Mg5Sc (space group #65) | r²SCAN | mean Bader basin volume (Sc) 18.6 Å³ | mean Bader basin volume (Mg) 23.7 Å³
terbium disulfide (space group #129) | r²SCAN | mean Bader basin volume (Tb) 15.1 Å³ | mean Bader basin volume (S) 22.3 Å³
Pd5Se2 (space group #15) | r²SCAN | mean Bader basin volume (Pd) 16.3 Å³ | mean Bader basin volume (Se) 16.7 Å³
C6H5Cl3KNO5Ru (space group #2) | r2SCAN+rVV10 | mean Bader basin volume (Cl) 31.3 Å³